DFT results

When TiSnF6 (space group Pc) is calculated with a learned potential, harmonic, on a structure that the potential relaxed and DFT didn't, the lowest optical phonon at Γ (negative if imaginary) by a learned potential is 39 cm⁻¹, the highest phonon at Γ without the LO shift by a learned potential is 702 cm⁻¹, the lowest phonon among the waves that double the cell (negative if imaginary) by a learned potential is -25 cm⁻¹, the most imaginary phonon (negative, or 0 if there is none) by a learned potential is -25 cm⁻¹ and the top of the phonon spectrum by a learned potential is 750 cm⁻¹.
When Pu2TcH6 (space group Fm-3m) is calculated with r²SCAN, the sizes of spin moments (with spin-orbit coupling, Pu) is 4.67 μB and the net spin moment (with spin-orbit coupling) is 10.69 μB per formula unit.
When Ga3Ir4La2Ge (space group P-4m2, #115) is calculated with r²SCAN, the states at the Fermi level per eV per atom of its element (Ge 4p) is 0.66.
When a (100)-oriented TiSc4O4Se4 surface (space group C2/m, #12) (6.6 Å thick film) is calculated with r²SCAN, the surface energy is 0.95 J/m2.
We ran r2SCAN+rVV10 on AlYBa2Te5 (space group Cmc2_1, #36) and found that its distance to the next valence band is 0.02 eV.
When Ni2Ag3F7 (space group I4/mmm, #139) is calculated with r2SCAN+U, the Neel temperature is 132 K, the mean field temperature is 251 K, the Curie Weiss temperature is -264 K, the magnon bandwidth is 65 meV and the fastest magnon speed is 25 km/s.
We ran DFT-LDA on Ga2Zn2ScSr (space group P-3m1, #164) and found that its formation energy is -0.52 eV/atom.
We ran r²SCAN on Y3Mg3Pt2Ga (space group P-62m) and found that its permittivity at 633 nm (ε1) is -5.5 and its permittivity at 633 nm (ε2) is 19.
When BeZnS2 (space group R3m, #160) (absolute temperature 600 K) is calculated with r²SCAN, the lattice thermal conductivity is 11 W/(m K), the isotopically pure lattice thermal conductivity is 12 W/(m K), the lattice thermal conductivity in 100 nm grains is 6.6 W/(m K), the lattice thermal diffusivity is 4.9 mm²/s, the isochoric heat capacity is 2.32 MJ/(m³ K) and the heat capacity weighted anharmonic linewidth percent of frequency is 2.0.
We ran r²SCAN on ScGaSrS4 (space group P4/nbm, #125) and found that its electron effective mass is 0.34 m_e.
We ran HSE on CrGa5Mn4Ag5Te15 (space group Cm, #8) and found that its volume is 31.4 Å³/atom.
When holes in the valence band of cubic strontium zirconium oxide (space group Pm-3m, #221) is calculated with r2SCAN + spin-orbit coupling, the Seebeck coefficient at 900 K (doping 1e+18 per cm³) is 855 μV/K, the Seebeck coefficient at 900 K (doping 1e+19 per cm³) is 657 μV/K, the Seebeck coefficient at 900 K (doping 1e+20 per cm³) is 459 μV/K and the Seebeck coefficient at 900 K (doping 1e+21 per cm³) is 263 μV/K.
We ran r²SCAN on CsCl-type RuSi (space group Pm-3m) and found that its formation energy is -0.65 eV/atom. Experiment gives RuSi (phase not stated) a formation enthalpy of -15.9 kcal/mol (298 K).
We ran r²SCAN on a (111)-oriented double perovskite CaBa2TeO6 surface (half a layer of Ca termination above Ba, from the bulk band edges) and found that its surface electron affinity is -0.70 eV.
When In2ZnTeS3 (space group P2/m, #10) (absolute temperature 600 K) is calculated with r2SCAN+rVV10, the median free path (heat carriers) is 32 nm, the median speed (heat carriers) is 1.8 km/s and the median lifetime (heat carriers) is 17 ps.
We ran r²SCAN on AlCo6Mn5 (space group Cmmm, #65) and found that its volume is 11.4 Å³/atom.